DFT results

Q: What does PBEsol give for Sr₄GeS₅ (I4, No. 79)?
A: The cell volume V is 511.4 Å³, the number of formula units Z is 2 and the volume per atom is 25.57 Å³.

Q: What does PBE give for Sn (C2/m, No. 12)?
A: The unit cell volume is 1438 Å³, the number of atoms in the cell is 40 and the volume per atom is 35.96 Å³.